Calculated properties

compound & symmetry & case & method & remark & result \\
\hline
Y$_{2}$Ti$_{2}$O$_{7}$(110) (Fd$\bar{3}$m) grown on CdS(110) (F$\bar{4}$3m) & - & - & r2SCAN+rVV10 with HSE06 band edges & - & valence offset (film less substrate) -1.15 eV; conduction offset (film less substrate) 1.24 eV \\
Sc$_{3}$CrO$_{6}$ (scandium chromium oxide) & R$\bar{3}$, rhombohedral & - & r2SCAN+U shifted to the HSE06 gap & - & refractive index at 589 nm (across c) 2.04; refractive index at 589 nm (along c) 2.03 \\
Y2CoMnCSi2 & Cm & - & revTPSS & doubtful: it includes the strain energy of another functional's geometry & formation energy -0.8 eV/atom \\
BiAsO4 & P21/c & Cl on O's site, site 4e at 0.16 0.5 0.24 & DD-RSH-CAM & - & transition level above valence band (+1/-1) 4.08 eV; transition level below conduction band (+1/-1) 1.74 eV \\
Cu$_{3}$Co intermetallic & Pmmm, orthorhombic & - & r2SCAN & - & bulk modulus 153 GPa \\
ZrTaC$_{2}$ (zirconium tantalum carbide) & P4/mmm, tetragonal & - & r2SCAN & - & reflectance (450 nm) 34 %; reflectance (550 nm) 26 %; reflectance (633 nm) 27 %; reflectance (650 nm) 28 % \\
Rb2TlVSe4 & I-42m & - & r2SCAN+rVV10 & - & field gradient Vzz (V) -3.07 ×10²¹ V/m²; field gradient's asymmetry (V) 0.00; quadrupole coupling size (V) 3.87 MHz; highest NQR line (V) 0.828 MHz; field gradient Vzz (Se) 7.57 ×10²¹ V/m²; field gradient's asymmetry (Se) 0.49 \\
TiNbZnSn intermetallic & Pmmm, orthorhombic & - & r2SCAN & - & volume 17 Å³/atom \\
crystalline Hf$_{3}$MoC$_{4}$ on a-ZrO$_{2}$, with 4.5 O/nm² at the interface & - & - & r2SCAN & a learned potential made the glass & work function of the parted electrode 5.047 eV \\
La$_{5}$Ru$_{2}$Zn intermetallic & I4/mcm, tetragonal & - & r2SCAN & - & density 7.18 g/cm³ \\
LuCoO3 perovskite & Pnma & (100) surface, 10.8 Å film & TM & doubtful: it includes the strain energy of another functional's geometry & surface energy 2.0 J/m2 \\
LiLa$_{4}$NiO$_{8}$ (lithium lanthanum nickel oxide) & Cmmm, orthorhombic & - & r2SCAN+U & - & shear modulus 81.9 GPa; Young's modulus 207 GPa; Poisson ratio 0.27; density 6.85 g/cm³; hydrostatic bulk modulus 147 GPa; universal anisotropy index 0.12 \\
RuNiCu$_{8}$Al$_{2}$ intermetallic & P3m1, trigonal & Ru$_\text{Cu}^{×}$ defect (site 8 of 8), 36 atoms per supercell, pure elements as reference & PET-OMat-S (machine-learned potential) & - & formation energy 0.1 eV \\
KGa$_{3}$(112) (I$\bar{4}$m2) grown on BaTiO$_{3}$(100) (P4mm) & - & - & r2SCAN+rVV10 with HSE06 band edges & - & valence offset (film less substrate) 3.19 eV; conduction offset (film less substrate) 0.43 eV \\
Ti$_{4}$VZn$_{5}$ intermetallic & Pmmm, orthorhombic & - & r2SCAN & - & formation energy -0.2 eV/atom \\
Na$_{2}$SnTeO$_{6}$ & P$\bar{3}$1c, trigonal & - & r2SCAN & - & elastic constant (C11) 181 GPa; elastic constant (C12) 115 GPa; elastic constant (C13) 18.4 GPa; elastic constant (C33) 81.1 GPa; elastic constant (C44) 7.3 GPa; elastic constant (C15) 2.1 GPa \\